Calculated properties

Calculations on a defect pair of La replacing Al and Ca replacing Al in sapphire (Al2O3) with r²SCAN yield a binding energy (positive if they attract) (Ca_Al(+1) + La_Al(+1) → Ca_Al–La_Al(+2)) of 0.38 eV, a binding energy (positive if they attract) (Ca_Al(0) + La_Al(0) → Ca_Al–La_Al(0)) of 0.78 eV and a binding energy (positive if they attract) (Ca_Al(-1) + La_Al(0) → Ca_Al–La_Al(-1)) of 0.22 eV.

With r²SCAN, we obtain for Cl on O's site next to Mg on Cu's site in Cu2O (Pn-3m) (remark: Cl_O–Mg_Cu can rearrange into a lower defect) a binding energy (positive if they attract) (Cl_O(+1) + Mg_Cu(+1) → Cl_O–Mg_Cu(+2)) of -0.02 eV and a binding energy (positive if they attract) (Cl_O(0) + Mg_Cu(+1) → Cl_O–Mg_Cu(+1)) of 0.47 eV.

With HSE, we obtain for a defect pair of a Zn-site vacancy and Na replacing Zn in cubic ZnS (remark: the host may rearrange around Na_Zn–v_Zn(0); Na_Zn–v_Zn can rearrange into a lower defect) a binding energy (positive if they attract) (between neutral defects) of 1.36 eV.

Calculations on a defect pair of an interstitial Cu atom and Mg replacing Si in alpha-quartz SiO2 with r²SCAN (remark: Mg_Si–Cu_i(0) can rearrange into a lower defect; Mg_Si–Cu_i can rearrange into a lower defect) yield a binding energy (positive if they attract) (Mg_Si(-1) + Cu_i(+1) → Mg_Si–Cu_i(0)) of 3.56 eV.

With HSE, we obtain for a defect pair of Ti replacing Si and Ge replacing Si in β-Si3N4 (P63/m) (remark: Ge_Si–Ti_Si(-3) has rearranged away from the named sites; some electrons of Ge_Si–Ti_Si(-3) may be the host's own) a binding energy (positive if they attract) (Fermi level at the conduction band's bottom) of -0.97 eV.

Calculations on a defect pair of an O-site vacancy and W replacing Hf in monoclinic HfO2 with HSE (remark: some electrons of W_Hf–v_O(-3) may be the host's own; some electrons of W_Hf(-3) may be the host's own) yield a binding energy (positive if they attract) (Fermi level at the conduction band's bottom) of 1.91 eV.

With PBE0, we obtain for a defect pair of a La-site vacancy and Zr replacing La in hexagonal La2O3 (P-3m1) (remark: the host may rearrange around Zr_La–v_La(-4); Zr_La–v_La(-4) may not be converged) a binding energy (positive if they attract) (Zr_La(-1) + v_La(-3) → Zr_La–v_La(-4)) of 0.03 eV.

Calculations on a defect pair of Si replacing Ga and B replacing Ga in hexagonal GaN with HSE yield a binding energy (positive if they attract) (B_Ga(0) + Si_Ga(+1) → B_Ga–Si_Ga(+1)) of -0.07 eV.

With HSE, we obtain for a defect pair of Be replacing In and Be replacing In in ZB InP a binding energy (positive if they attract) (Be_In(-1) + Be_In(-1) → Be_In–Be_In(-2)) of -0.39 eV.

With r²SCAN, we obtain for C on Si's site next to O on C's site in 3C-SiC (F-43m) a binding energy (positive if they attract) (C_Si(0) + O_C(+2) → C_Si–O_C(+2)) of 1.56 eV and a binding energy (positive if they attract) (C_Si(0) + O_C(+1) → C_Si–O_C(+1)) of 2.11 eV.

Calculations on P on Si's site next to P on Si's site in ZrSiO4 (I41/amd) with HSE yield a binding energy (positive if they attract) (P_Si(+1) + P_Si(+1) → P_Si–P_Si(+2)) of -0.24 eV, a binding energy (positive if they attract) (P_Si(-1) + P_Si(+1) → P_Si–P_Si(0)) of 0.25 eV and a binding energy (positive if they attract) (P_Si(-1) + P_Si(-1) → P_Si–P_Si(-2)) of -0.17 eV.

Calculations on Ca on Ga's site next to Si on Ga's site in beta-Ga2O3 (C2/m) with HSE yield a binding energy (positive if they attract) (Ca_Ga(0) + Si_Ga(+1) → Ca_Ga–Si_Ga(+1)) of 0.35 eV and a binding energy (positive if they attract) (Ca_Ga(-1) + Si_Ga(+1) → Ca_Ga–Si_Ga(0)) of 0.62 eV.